ZrSr3F10 in #63 was studied in r2SCAN meta-GGA, where its unit-cell volume equals 773.9 Å³ and its number of formula units Z equals 4.
Within r²SCAN-L, Y3AlC in Pm-3m is found to have a unit-cell volume of 115.2 Å³ and a number of formula units Z of 1.
Within r2SCAN meta-GGA, Cu3Ca2As in #166 is found to have a unit-cell volume (hexagonal axes, Z = 3) of 320.7 Å³ and a volume per atom of 17.82 Å³.
o-Fe3B was studied in PET-OMat-S (machine-learned potential), where its unit-cell volume equals 156.1 Å³ and its number of atoms in the cell equals 16.
Within r2SCAN meta-GGA, FeLiBr4 in #65 (remark: doubtful: it relaxed to a cell whose proportions differ from the given one's by over 8%) is found to have a unit-cell volume (Z = 2) of 310.6 Å³.
SnPb2SSe2 in #107 was studied in PET-OMat-S (machine-learned potential), where its unit-cell volume (Z = 2) equals 342.5 Å³.
Within HSEsol+SOC, RuNbTa2 in #123 is found to have a unit-cell volume of 64.74 Å³, a number of atoms in the cell of 4 and a volume per atom of 16.19 Å³.
Hf2ZrCN2 in #44 was studied in SOGGA, where its unit-cell volume equals 140.7 Å³ and its number of formula units Z equals 2.
NiLuSi3 in #65 was studied in HSEsol, where its unit-cell volume (Z = 4) equals 306.2 Å³.
HgCdS2 in #43 was studied in DFT (PBEsol), where its unit-cell volume equals 805.0 Å³, its number of formula units Z equals 8 and its volume per atom equals 25.16 Å³.
Within HSE06 hybrid DFT, langasite-type TaAl3Ca3Si2O14 is found to have a unit-cell volume of 274.4 Å³, a number of formula units Z of 1 and a volume per atom of 11.93 Å³.
Within MACE-MPA-0+D3(BJ) (machine-learned potential), Sc4ZnMgO8 in #216 is found to have a unit-cell volume of 671.7 Å³ and a number of atoms in the cell of 56.